At the GGA-PBEsol level, CdScPS in R3m, rhombohedral shows a volume of 25 Å³ per atom.